DFT results

Ag<sub>16</sub>Ge<sub>7</sub>SiO<sub>24</sub> in P1, (111)-oriented surface | r2SCAN | surface energy 0.71 J/m2
ScGaCr2O6 in R3 | r2SCAN+U | Curie temperature 23 K | mean field temperature 37 K | Curie Weiss temperature 37 K | magnon bandwidth 15 meV | spin wave stiffness 10 meV Å² | exchange stiffness 0.24 pJ/m
Zr4CSb2N in P-3m1 | r2SCAN | plasma frequency 3.78 eV | rms Fermi velocity 4.60 ×10⁵ m/s | resistivity times mean free path 17.6 ×10⁻¹⁶ Ω m² | lowest plasma frequency 3.20 eV | highest plasma frequency 4.03 eV | resistivity times mean free path along best axis 14.9 ×10⁻¹⁶ Ω m²
RbB<sub>5</sub>C in P4/m | HSE06 | calculated least direct gap 1.82 eV | calculated band gap with spin-orbit coupling 1.78 eV
half-Heusler YPdSb, hydrogen at an interstitial site (H<sub>i</sub>), in the growth that favours it most | r2SCAN with HSE06 band edges | formation energy with Fermi level at valence band top (charge +1) 1.77 eV | formation energy with Fermi level at valence band top (charge 0) 1.75 eV | formation energy with Fermi level at valence band top (charge -1) 1.76 eV
VNi<sub>2</sub>P<sub>2</sub> in P-3m1 | r2SCAN | states at the Fermi level per eV per atom of its element (V 3d) 1.16 | states at the Fermi level per eV per atom of its element (Ni 3d) 0.78 | states at the Fermi level per eV per atom of its element (P 3p) 0.37
orthorhombic copper germanate, chlorine on the oxygen site (Cl<sub>O</sub>) (3-fold site), 1 in 24 | r2SCAN+D3(BJ) (remark: not the ground state) | lattice constant a 8.352 Å | lattice constant b 2.944 Å | lattice constant c 4.921 Å | mean distance from the doped site to its 3 nearest neighbours 2.420 Å | change in volume per atom 3.091 %
La<sub>2</sub>Ni<sub>2</sub>In in P4/mbm | r2SCAN | highest mode slope 1.9 cm-1/GPa | highest mode Gruneisen parameter 0.90 | least Gruneisen parameter of modes from 50 cm-1 0.4 | bulk modulus 67 GPa